crystal, symmetry, expt., theory, remark, result
CuAlSeTe, "I212121, orthorhombic", -, PET-OMAD-S (machine-learned potential), -, atomic volume 24 A^3/atom
Gd4GeO8, "Pnma, orthorhombic", Gd4GeO8 (phase not stated): density 7.77 g/cm³, DFT (r2SCAN), -, formation energy relative to the convex hull 0.0 meV per atom; cohesive energy of the solid 6.63 eV/atom; volumetric mass density 7.51 g cm⁻³
AuFeIBr3, P1, -, SevenNet-l3i5+D3(BJ) (machine-learned potential), doubtful: it relaxed to a cell whose proportions differ from the given one's by over 8%, compression modulus 11 GPa
TmNi4Au, "F-43m, cubic", -, DFT (r2SCAN), -, optical absorption per unit volume of a small spherical particle in water between 400 and 700 nm 20 μm²/μm³; optical absorption per unit volume of a small spherical particle in water between 700 and 1350 nm 3.6 μm²/μm³
Cs4SrSn3Se9, "R3, rhombohedral", -, DFT (r2SCAN), -, refractive index for light polarized perpendicular to the c axis 2.216; index of refraction for c-polarized light 2.216
Fe5CoRh2, "I4/mmm, tetragonal", -, r2SCAN + spin-orbit coupling, -, cobalt orbital moment m_orb for S ∥ c 0.065 μB
NdPt2B, P6222, -, anisotropic Eliashberg theory in r2SCAN, -, anisotropic Eliashberg T_c (r2SCAN) 0.0 K
Sr2FeHfO6, "Fm-3m, cubic", -, r2SCAN+U, -, unscreened Drude ħω_p 2.68 eV; ħω of the lowest plasmon 1.46 eV; photon-energy span of the clear window above the plasmon 0.22 eV; α_s (opaque sample) 69 %; T_vis of a 10 nm film 92 %; average interband contribution to Im(ε) in the 800–2500 nm range 5.3